First-principles data

Task: estimate the PBEsol result for zinc-blende CdTe (space group F-43m).
Answer: cell volume V 274.9 Å³, number of atoms in the cell 8 and volume per atom 34.37 Å³

Q: What does r²SCAN give for rhombohedral Zr2Mn3Si (space group R-3m)?
A: The unit cell volume (hexagonal axes) is 283.5 Å³ and the number of atoms in the cell is 18.

Q: What does r²SCAN+rVV10 give for monoclinic Zn3Sb2As4 (space group P2_1/c)?
A: The unit-cell volume (Z = 8) is 1827 Å³.

Task: estimate the r²SCAN result for tetragonal PdAu4In2 (space group I4/mmm).
Answer: unit cell volume 254.5 Å³ and number of atoms in the cell 14

Task: estimate the r²SCAN+D4 result for monoclinic TiSiAs4O14 (space group C2).
Answer: conventional cell volume (Z = 2) 463.2 Å³ and volume per atom 11.58 Å³

Q: What does r²SCAN give for monoclinic BaTb2O4 (space group P2_1/m)?
A: The volume of the conventional unit cell is 1107 Å³, the number of formula units Z is 10 and the volume per atom is 15.82 Å³.

Task: estimate the PBEsol result for orthorhombic ScTiW (space group Imma).
Answer: cell volume V 220.2 Å³, number of formula units Z 4 and volume per atom 18.35 Å³

Q: What does MACE-MPA-0 (machine-learned potential) give for monoclinic Hg3Ga3Sb2AsTe3 (space group Cm)?
A: The volume of the conventional unit cell is 771.0 Å³, the number of formula units Z is 2 and the volume per atom is 32.13 Å³.

Task: estimate the PBE result for hexagonal AuCuAl2O4 (space group P-6m2).
Answer: volume of the conventional unit cell (Z = 1) 86.99 Å³

Task: estimate the PET-MAD-S 1.6 (machine-learned potential) result for AgHg2InS4 (space group I-42m).
Answer: conventional cell volume 405.6 Å³ and number of formula units Z 2

Q: What does LDA give for cubic AuIn2 (space group Fm-3m)?
A: The unit-cell volume is 274.9 Å³, the number of formula units Z is 4 and the volume per atom is 22.91 Å³.

Q: What does SG4 give for tetragonal Ti2ZrVGe2 (space group P-4m2)?
A: The cell volume is 98.29 Å³ and the number of formula units Z is 1.